Compound & Space group & System & Functional & Remark & Result \\
\hline
NH₇F₄ & R3c & - & r²SCAN+rVV10 shifted to the HSE06 gap & - & ordinary index n_o at 589 nm (E ⊥ c) 1.36; refractive index n_c at 589 nm 1.32 \\
Al_Si at the Ti₃SiC₂(0001)/4H-SiC(0001) interface & - & 3.05 x 10^14 cm^-2 & HSE & a lone dopant may differ; an idealized interface; the same calculation in r2SCAN failed its lab check on Si and Ge & energy difference between the impurity substituting for Si in the 4H-SiC bulk region and the impurity at the main interface site (bulk minus interface) 1.13 eV; ΔE for Si-site substitution in atomic layer 3 of 4H-SiC, relative to the main interface site 0.00 eV; energy at the Si site in bulk Ti₃SiC₂ relative to the main interface site -0.29 eV \\
intermetallic VMn₃Al₂ & P3̄m1 & - & r²SCAN & - & net spin moment 1.33 Bohr magnetons per atom \\
δ-SnAu & - & dilute solid solution of manganese & r²SCAN & it replaces Sn; with a chemical potential of -0.26 eV for the replaced atom & enthalpy of solution from the pure element -0.20 eV \\
(112̄0)-oriented ordered Mg₀.₅Cd₀.₂₅Hg₀.₂₅Te surface & P3m1 & 6.9 Å slab & HISS & - & surface electron affinity (EA) 3.33 eV \\
CsCeMnO₃ (cesium cerium manganese oxide) & Cmcm & - & r²SCAN+U shifted to the HSE06 gap & - & calculated absorption onset energy minus bandgap 0.59 eV; photon energy at which the direct absorption coefficient reaches 10 μm⁻¹ 4.99 eV; α_dir(589 nm) 0.00 per μm; ideal PCE at 0.5 μm absorber thickness (direct transitions only) 4.2 % \\
Sr4PdO6 & R-3c & - & HSE & - & calculated electronic band gap 3.32 eV \\
CsPH₂Cl₈ & P1̄ & - & r²SCAN+rVV10 & - & minimum hydrogen–chlorine bond distance d_min 1.30 Å; minimum phosphorus–chlorine bond distance d_min 2.15 Å; minimum cesium–chlorine bond distance d_min 3.55 Å \\
TaO₂ (101)/Xe (111) & - & - & r²SCAN+rVV10 with HSE06 band edges & this method failed a lab check: a barrier's change between two metals on one substrate & barrier height Φ_Bn 1.85 eV; barrier height Φ_Bp 5.12 eV \\
GaTiO₃ (gallium titanium oxide) & C2/m & - & r²SCAN & - & calculated electronic band gap 0.13 eV \\
W₂MoSe₆ (tungsten molybdenum selenide) & P6̄m2 & tungsten-site nickel (NiW), at the chemical potential limit most favorable to the defect & r²SCAN+rVV10 with HSE06 band edges & - & E_f(q = +2, E_F = E_VBM) 1.96 eV; E_f(q = +1, E_F = E_VBM) 2.12 eV; E_f(q = 0, E_F = E_VBM) 2.39 eV; E_f(q = -1, E_F = E_VBM) 3.19 eV; E_f(q = -2, E_F = E_VBM) 4.36 eV \\
TiCoP (titanium cobalt phosphide) & Pnma & (010) facet, 5.3 Å slab & HSE & - & work function 4.28 eV \\
In₃O₄F & Cc & - & r²SCAN & - & mean atomic volume 13.4 Å³ per atom \\
intermetallic W₄Cr₃ & P6/mmm & - & r²SCAN & - & spectral reflectance R(λ) at 450 nm 59 %; spectral reflectance R(λ) at 550 nm 59 %; spectral reflectance R(λ) at 633 nm 59 %; spectral reflectance R(λ) at 650 nm 60 % \\
Y2CuAu & P21/m & - & r²SCAN & - & ρ 8.00 g/cm³; decomposition energy ΔE_d (compound minus competing phases) 4 meV/atom; E_coh per atom 4.49 eV/atom; density of states at the Fermi level 0.74 per eV per atom \\
C₃₄H₂₈O₁₆ & P1̄ & - & HSE & - & calculated electronic band gap 1.63 eV \\
(101)-oriented Sc₂VO₈As surface & I4̄m2 & top layer Sc, then 2 O, O and VO, from the bulk band edges & r²SCAN & - & surface ionization energy 6.79 eV \\
intermetallic LiLuZn & P6̄2m & - & GGA-PBEsol & - & softest optical mode frequency at q = 0 (negative if unstable) 83.19 cm⁻¹ \\
Al₂In₄P₅As & P3m1 & at the lattice parameters of In₄Ga₂P₅As & evGW@r²SCAN & - & calculated direct band gap 1.673 eV \\
RbSi₂N₂I₃ & Pmmn & - & GGA-PBEsol & - & softest optical mode frequency at q = 0 (negative if unstable) -124.9 cm⁻¹ \\
YSc4Rh2 & P21/m & - & r²SCAN & - & Y-4d N(E_F) per eV per Y atom 0.95; Sc-3d N(E_F) per eV per Sc atom 1.04; Rh-4d N(E_F) per eV per Rh atom 0.26 \\
tetragonal HfO₂ (001)/KF (100) stack & - & - & r²SCAN+rVV10 with HSE06 band edges & - & valence band lineup (HfO₂ measured from KF) 1.81 eV; conduction band lineup (HfO₂ measured from KF) -0.28 eV \\
Ba₃VO₅ (barium vanadium oxide) & I4/mcm & - & HSE & - & calculated HOMO-LUMO gap 2.361 eV; maximum local spin moment 0.912 μ_B \\
NiSiO3 & R3c & - & HSE & - & net spin moment 0.40 Bohr magnetons per atom \\